Computed values

| Compound | Space group | Theory | Result |
|---|---|---|---|
| ScNbRu2 | Pmma | DFT-r2SCAN | Sc 3d PDOS at E$_F$ (states/eV/Sc atom) 0.14; Nb 4d PDOS at E$_F$ (states/eV/Nb atom) 0.38; Ru 4d PDOS at E$_F$ (states/eV/Ru atom) 0.20 |
| MgGa$_3$ | Pm$\bar{3}$m | DFT-r2SCAN | electric field gradient (EFG) V$_{zz}$ at magnesium nuclei 0.00 ×10²¹ V/m²; electric field gradient (EFG) V$_{zz}$ at gallium nuclei 2.52 ×10²¹ V/m²; gallium electric field gradient (EFG) asymmetry parameter 0.00; modulus of the gallium nuclear quadrupole coupling e²Qq/h 10.4 MHz; highest NQR transition frequency for Ga 5.21 MHz |
| TlScSe2 | R-3m | DFT-HSE06 | calculated direct band gap 1.94 eV; calculated band-gap energy (incl. SOC) 0.88 eV |
| Ba$_{11}$SrZn$_{12}$Ga$_4$ | P1 | DFT-PBEsol | average DOS within approximately ±0.4 eV of the Fermi level 0.818 states/eV per atom |